DFT results

compound, symmetry, method, result
V4OF11, P1, r²SCAN+U, cell volume V 401.6 Å³; number of formula units Z 2
cubic SnScSr2O6, "Fm-3m, cubic", r2SCAN, cell volume V 545.2 Å³; number of atoms in the cell 40; volume per atom 13.63 Å³
orthorhombic GaIn4B2N7, "Imm2, orthorhombic", r2SCAN, cell volume V 329.9 Å³; number of formula units Z 2
1T-TiS2, P-3m1, rev-vdW-DF2, cell volume V (3 atoms) 56.43 Å³